Calculated properties

compound	functional	RPA underestimate of E_coh [eV per atom]
matlockite-type barium bromide fluoride	derived from diffusion Monte Carlo on cohesion (with LDA's fixed nodes) and from the RPA on formation and cohesion (on r²SCAN's orbitals)	0.21